Simulation summary

Q: What does DFT-PBEsol give for monoclinic ordered PbHgS1.75Se0.25 (space group Cm)?
A: The cell volume V is 923.2 Å³, the number of atoms in the cell is 32 and the volume per atom is 28.85 Å³.

Task: estimate the DFT-PBE result for hexagonal Sn3Sb4 (space group P6_3/m).
Answer: cell volume V (14 atoms) 560.1 Å³ and volume per atom 40.00 Å³

Q: What does DFT-r2SCAN give for Ta2W2Mo (space group Cm)?
A: The cell volume V is 166.0 Å³, the number of atoms in the cell is 10 and the volume per atom is 16.60 Å³.

Task: estimate the HSEsol result for C14 ScMn2 (space group P63/mmc).
Answer: cell volume V 220.8 Å³ and number of formula units Z 4

Task: estimate the MACE-MPA-0+D3(BJ) (machine-learned potential) result for trigonal Cu2InScO4 (space group P-3m1).
Answer: cell volume V (Z = 1) 107.3 Å³

Q: What does HSE06+D3 give for rhombohedral Bi2Se3 (space group R-3m)?
A: The cell volume V (hexagonal axes, 15 atoms) is 408.8 Å³ and the volume per atom is 27.25 Å³.

Task: estimate the GFN1-xTB (tight binding) result for trigonal Ga4P2AsSb (space group P3m1).
Answer: cell volume V 194.7 Å³ and number of formula units Z 1

Task: estimate the SevenNet-l3i5 (machine-learned potential) result for alpha-cristobalite GeO2 (space group P41212).
Answer: cell volume V (Z = 4) 189.7 Å³